DFT results

| compound | space group | case | method | remark | energetically favoured charge state throughout the gap [e] |
|---|---|---|---|---|---|
| wurtzite ZnO | P63mc | Na on Zn's site next to Si on Zn's site | HSE06 | shallow levels aren't counted | 1 |
| c-In2O3 | - | Hf–H complex (Hf_{In}–H_{i}) | HSE06 | shallow levels aren't counted | 2 |
| CuAu-type InGaAs2 | - | Si–Te complex (Si_{In}–Te_{As}), ordered arrangement of the alloy atoms | HSE06 | shallow levels aren't counted | 2 |
| wurtzite AlN | P63mc | Sc dopant on an Al site | HSE06 | shallow levels aren't counted | 0 |
| zinc-blende AlAs | F-43m | Be on Al's site next to Si on Al's site | HSE06 | shallow levels aren't counted | 0 |